First-principles data

## TcNb4Sb (P3m1)
isotropic Eliashberg theory in r2SCAN results
isotropic Eliashberg Tc (r2SCAN): 2.1 K

## IrCaSi2 (Cmcm)
isotropic Eliashberg theory in r2SCAN results
isotropic Eliashberg Tc (r2SCAN): 3.3 K

## SrZnAl3 (I4mm)
isotropic Eliashberg theory in r2SCAN results
isotropic Eliashberg Tc (r2SCAN): 0.0 K